At the r2SCAN level, MgRhNiIn (space group F-43m) (remark: without LO-TO splitting) shows a top optical phonon of 284 cm⁻¹.
At the HSE06 + SOC level, conduction electrons in tetragonal LaBiO₂Te (space group I4mm) shows a highest power factor over relaxation time (300 K) of 8.9 ×10¹⁰ W/(m K² s), a highest power factor over relaxation time (600 K) of 22 ×10¹⁰ W/(m K² s) and a highest power factor over relaxation time (900 K) of 33 ×10¹⁰ W/(m K² s).